First-principles data

Within a learned potential, on slabs that it relaxed and DFT didn't, V$_3$W (space group Fm$\bar{3}$m) (face: (1 0 0)) is found to have a Wulff-averaged surface energy from slabs optimized by a machine learning interatomic potential without DFT relaxation of 3.26 J m-2, a relative area of the predominant {hkl} family on the equilibrium crystal shape (ECS), from MLIP-optimized slabs without DFT reoptimization of 46 %, a flatness of the Wulff construction from slabs optimized with a machine-learned interatomic potential and not with DFT of 1, an equilibrium morphology elongation (slabs optimised with an ML potential, not with DFT) of 1, a sphericity of the equilibrium crystal shape from slabs relaxed with a machine-learning potential rather than DFT of 0.98 and a proportion of the equilibrium habit covered by {100} faces, based on MLP-relaxed slabs without DFT re-relaxation of 4 %.